Computed values

Task: estimate the r2SCAN result for cubic VCoCuAl (space group F-43m, No. 216).
Answer: rigidity modulus 67.3 GPa, elastic modulus 178 GPa, ν 0.32, mass density 6.86 g/cm3, incompressibility K 166 GPa and universal anisotropy index A^U 2.2

Q: What does MN12-SX give for Pt8Al21 (space group I41/a)?
A: The density of states within about 0.4 eV of the Fermi energy is 0.165 states/eV per atom.

Q: What does r2SCAN+rVV10 give for MgAg(100) deposited on SiC(110) (F-43m)?
A: The minimum interfacial distance is 2.14 Å and the interface dipole potential is -1.71 eV.

Q: What does PBEsol give for rhombohedral ZrSn5N8 (space group R-3m, No. 166)?
A: The lowest zone-centre optic mode frequency (negative when imaginary) is 80.98 cm⁻¹.